First-principles data

Ca6AlGa3As8 in P1 by r2SCAN (remark: doubtful) -> ⟨ε_∞⟩ 9.389, n_avg (long-wavelength limit, mean over directions) 3.064